Simulation summary

compound & symmetry & system & functional & adsorption energy of whole CH4 in r2SCAN [eV] \\
\hline
Ni₂Si (dinickel silicide) & P6̄2m & (112̄1) face & DFT-r2SCAN & -0.07 \\